formula	space group	functional	remark	result
Au2YMg	P4/mmm	OFR2	-	unit cell volume 79.54 Å³; number of atoms in the cell 4
AlCuTm	Cmcm	r²SCAN	-	volume of the conventional unit cell (Z = 8) 423.4 Å³
Al3AgNiPt	P4mm	HSE	-	unit cell volume 85.14 Å³; number of atoms in the cell 6
Fe3Mn	Pm-3m	r²SCAN	doubtful	unit cell volume 40.17 Å³; number of atoms in the cell 4